Calculated properties

| Formula | Symmetry | Case | Method | Remark | Result |
|---|---|---|---|---|---|
| trigonal Zr2In9 | P-3m1, no. 164 | - | r²SCAN | - | mean Bader basin volume (Zr) 17.7 Å³; mean Bader basin volume (In) 25.5 Å³ |
| tetragonal BaNd2FeS5 | I4/mcm, no. 140 | - | r²SCAN | 4f levels left out | energy above hull 17 meV/atom; density 5.07 g/cm³; net moment without 4f moments 0.00 μB per formula unit |
| Ag2TeF6 | P42/mnm | electrons | r2SCAN + spin-orbit coupling | - | Seebeck coefficient at 600 K (doping 1e+18 per cm³) -755 μV/K; Seebeck coefficient at 600 K (doping 1e+19 per cm³) -557 μV/K; Seebeck coefficient at 600 K (doping 1e+20 per cm³) -358 μV/K; Seebeck coefficient at 600 K (doping 1e+21 per cm³) -162 μV/K |
| monoclinic AgScP2O7 | P2_1/c, no. 14 | at 300 K | r²SCAN | - | frequency below which heat is carried in 100 nm grains (50%) 147 cm-1 |